PBEsol predicts that Zn₇P in Fm3̄m, no. 225 has a lowest optical phonon at the zone centre (negative if imaginary) of 21.49 cm⁻¹.